crystal  space group  functional  result
orthorhombic Ca1 Mg6 Zn6  #71  r²SCAN  C44 32.8 GPa; C55 37.3 GPa; C66 36.9 GPa
orthorhombic Rh3 Ta1 Zn2  #65  r²SCAN  C44 106 GPa; C55 101 GPa; C66 43.2 GPa
SrCa(O2)2  C2/m  r²SCAN  C44 47.1 GPa; C55 30.6 GPa; C66 46.5 GPa; C15 1.0 GPa; C25 10.4 GPa; C35 0.3 GPa
orthorhombic Al1 Bi3 S6  #36  r2SCAN+rVV10 and r2SCAN  C11 98.4 GPa; C12 31.7 GPa; C13 57.6 GPa; C22 88.1 GPa; C23 45.8 GPa; C33 106 GPa